Within r2SCAN, NbPd12Zn3 [P4/mmm, no. 123] is found to have an absorption of a small sphere in water (400 to 700 nm) of 14 μm²/μm³ and an absorption of a small sphere in water (700 to 1350 nm) of 3.9 μm²/μm³.
Within r2SCAN+rVV10, La6CuSe5 [C2/m, no. 12] is found to have a mean Bader basin volume (La) of 23.8 Å³, a mean Bader basin volume (Cu) of 31.7 Å³ and a mean Bader basin volume (Se) of 32.6 Å³.